Calculated properties

With DFT-HSE06, we obtain for Co2PdPtNi5 (P-1) (P-1 order with 0% unlike pairs) (remark: doubtful: it includes the strain energy of another functional's geometry) an energy relative to the ordered Cm structure of -4.117 meV per atom.